Computed values

[DFT-r2SCAN] tetragonal ZrNi6Sn (P4/mmm): width of hyperbolic range = 0.00 eV, mean interband ε2 from 800 to 2500 nm = 49
[DFT-r2SCAN] monoclinic Hf(Se2O5)(SeO4) (Cc): mean Bader charge (Hf) = 2.82 e, mean Bader charge (Se) = 2.47 e, mean Bader charge (O) = -1.14 e